Simulation summary

| formula | space group | method | mean atomic volume [A^3/atom] |
|---|---|---|---|
| rhombohedral BiIrF6 | R-3 | r2SCAN | 14.9 |